## B2 FeTi
TPSS results
unit cell volume: 25.14 Å³
number of atoms in the cell: 2